Simulation summary

Crystal & Space group & Method & Remark & Net magnetic moment [μB/formula unit] \\
\hline
Li$_4$RhAu$_6$Si$_6$ & Im-3m & DFT-r2SCAN & - & 0.00 \\
NbBe$_4$B & P-6m2 & DFT-r2SCAN & - & 0.00 \\
MnNiTe$_2$O$_8$ & P-3m1 & rev-vdW-DF2+U+SOC & another spin order may be lower & 2.98 \\
La8FeAg2 & C2/m & DFT-r2SCAN & - & 2.66 \\
CaTiF$_5$ & C2/c & r²SCAN+U & the magnetic order is undecided & 1.00 \\
BeV2O6 & Ama2 & r²SCAN+U & - & 0.00 \\
CoPt$_2$ & I4$_1$/amd & PBEsol+SOC & another spin order may be lower & 2.51 \\
Mg2BeP2 & P3m1 & DFT-HSE06 & - & 0.00 \\
CaV$_2$O$_6$ (calcium metavanadate) & C2/m & r²SCAN+U & - & 0.00 \\
K$_2$FeAs$_2$O$_7$ & P-42$_1$m & DFT-r2SCAN & - & 0.00 \\
Li2MgGeO4 & Pmn21 & DFT-r2SCAN & - & 0.00 \\
La$_2$O$_2$(CO$_3$) (lanthanum dioxide carbonate) & C2 & r²SCAN+rVV10 & - & 0.00 \\
Sr2ZrRuO6 & P4/mmm & DFT-PBE & doubtful; another spin order may be lower & 2.06 \\
Lu2FeCoC2 & Pmmm & DFT-r2SCAN & - & 0.00 \\
K$_3$Ni$_2$Cl$_2$F$_5$ & I4/mmm & DFT-r2SCAN & - & 0.00 \\
Hf$_{15}$ZrO$_{32}$ & P1 & DFT-r2SCAN & - & 0.00 \\
CsBaAu3 & Pmmn & DFT-r2SCAN & - & 0.00 \\
Mo$_4$GaS$_8$ & F-43m & DFT-PBEsol & - & 0.56 \\
Ti$_2$HgN & P6$_3$/mmc & DFT-r2SCAN & - & 0.00 \\
CuGa$_4$MnSe$_8$ & R3m & mBEEF & another spin order may be lower & 3.95 \\
Ba$_2$Ti$_5$O$_9$ & P4/mmm & DFT-r2SCAN & - & 0.00 \\
Ti$_4$PdZn & P4/mmm & r²SCAN+rVV10 & - & 0.00 \\
YbRuGe & P4/nmm & DFT-r2SCAN & - & 0.20 \\
LaZnGeH & P3m1 & DFT-HSE06 & - & 0.00 \\
SrEu(CO$_3$)$_2$ & Pmm2 & DFT-r2SCAN & - & 7.0 \\
Mo$_{16}$CoNi$_{31}$ & Fmm2 & DFT-r2SCAN & the magnetic order is undecided & 0.00 \\
MgTe$_2$ (magnesium ditelluride) & Pnnm & DFT-r2SCAN & - & 0.00 \\
Mn$_4$FeCo$_3$ & Immm & DFT-r2SCAN & - & 0.00 \\
low-temperature orthorhombic La$_2$NiO$_4$ & - & r²SCAN+U & - & 0.00 \\
Ti2TaRe & Fm-3m & DFT-r2SCAN & - & 0.00 \\
monoclinic aluminum orthoniobate & - & DFT-r2SCAN & - & 0.00 \\
Cs$_4$MnSb$_2$Br$_{12}$ & R-3m & r²SCAN+U+rVV10 & - & 0.00 \\